Na2MnNiP2 in P4/nmm by r2SCAN => cell volume V 209.2 Å³, number of formula units Z 2, volume per atom 17.43 Å³
Ni3MnCr2(PO4)6 in R3 by r2SCAN+U => cell volume V (hexagonal axes) 1234 Å³, number of formula units Z 3, volume per atom 11.43 Å³
TiNbLi2 in P4/mmm by PBEsol => cell volume V 59.71 Å³, number of formula units Z 1
BaPbMo2O8 in I-4 by PBEsol => cell volume V (24 atoms) 372.0 Å³, volume per atom 15.50 Å³
MgAu7 in I4/mmm by r2SCAN => cell volume V (16 atoms) 278.2 Å³
ordered Sn0.1Ge0.9 in Cm by GFN1-xTB (tight binding) => cell volume V (20 atoms) 499.9 Å³
Zr2NiPb in P21/m by HSE06 => cell volume V (Z = 2) 164.1 Å³
HfRhCuAl in F-43m by MACE-MPA-0 (machine-learned potential) => cell volume V (Z = 4) 246.6 Å³
Pb2OFCl in Cmme by SevenNet-l3i5 (machine-learned potential) => cell volume V (20 atoms) 442.0 Å³, volume per atom 22.10 Å³
RbKH2 in R3m by SevenNet-0 (machine-learned potential) => cell volume V (hexagonal axes) 312.5 Å³, number of formula units Z 3
karrooite (MgTi2O5) in Cmcm by r2SCANh => cell volume V 360.0 Å³, number of formula units Z 4, volume per atom 11.25 Å³
Pd7Pt in Fm-3m by r2SCAN => cell volume V 480.6 Å³, number of formula units Z 4
Fe2Si in P-3m1 by SevenNet-l3i5 (machine-learned potential) => cell volume V 64.66 Å³, number of atoms in the cell 6, volume per atom 10.78 Å³
Ba2PBr in R-3m by r2SCAN+rVV10 => cell volume V (hexagonal axes, Z = 3) 442.0 Å³
rock-salt HfN in Fm-3m by r2SCAN => cell volume V (8 atoms) 92.56 Å³, volume per atom 11.57 Å³
KNa2InCl6 in R-3 by r2SCAN => cell volume V (hexagonal axes) 840.1 Å³, number of formula units Z 3
PdAuIn2 in P-3m1 by MACE-MPA-0 (machine-learned potential) => cell volume V (4 atoms) 88.36 Å³, volume per atom 22.09 Å³
KLiCuPO4 in P21 by HSE06 => cell volume V 215.7 Å³, number of formula units Z 2
zinc blende AlSb by PBE+D3+SOC => cell volume V (8 atoms) 239.2 Å³, volume per atom 29.89 Å³
Na2CdSiSeS3 in Cmm2 by r2SCAN => cell volume V 691.0 Å³, number of formula units Z 4
GaAl3As4 in R3m by PBE => cell volume V (hexagonal axes) 565.2 Å³, number of formula units Z 3
La2NCl in R-3m by r2SCAN => cell volume V (hexagonal axes, 12 atoms) 264.2 Å³, volume per atom 22.02 Å³
AsPV2O8 in Amm2 by PBE => cell volume V (24 atoms) 279.4 Å³
LiBeSb in P63mc by PET-OMat-S (machine-learned potential) => cell volume V (6 atoms) 102.2 Å³, volume per atom 17.03 Å³